Computed values

With r2SCAN, we obtain for Ti₄Mo₂N₇ (space group P-3m1, trigonal) a net magnetic moment μ of 0.00 μB per atom. Calculations on ScTiCr₄ (space group I-4m2, tetragonal) with r2SCAN yield a net magnetic moment μ of 0.00 μB per atom. With r2SCAN, we obtain for Eu₃Dy₂Si₃ (space group Pnma, orthorhombic) (remark: 4f moments left out; the magnetic order is undecided) a net magnetic moment μ of 2.64 μB per atom. Calculations on V₂SiO₅ (space group Fddd, orthorhombic) with r²SCAN+U yield a net magnetic moment μ of 0.00 μB per atom. Calculations on La₁₅FeGe₉ (space group P6₃mc, hexagonal) with r2SCAN yield a net magnetic moment μ of 0.05 μB per atom. Calculations on Hf₄C₂S (space group R-3m, rhombohedral) with r2SCAN yield a net magnetic moment μ of 0.05 μB per atom. Calculations on CsAgCl₄ (space group C2/c, monoclinic) with r²SCAN+rVV10 yield a net magnetic moment μ of 0.00 μB per atom. With r²SCAN+rVV10, we obtain for Sb4As2Se3 (space group C2/m) a net magnetic moment μ of 0.00 μB per atom. With r2SCAN, we obtain for Cr₂RhB₂ (space group Immm, orthorhombic) a net magnetic moment μ of 0.00 μB per atom. With HSE06, we obtain for SmCrTeO₆ (space group P-31c, trigonal) (remark: 4f moments left out) a net magnetic moment μ of 0.00 μB per atom. With r²SCAN+rVV10, we obtain for LaScSb (space group P4/nmm, tetragonal) a net magnetic moment μ of 0.32 μB per atom. Calculations on V₁₃Al₃ (space group Amm2, orthorhombic) with r2SCAN yield a net magnetic moment μ of 0.00 μB per atom.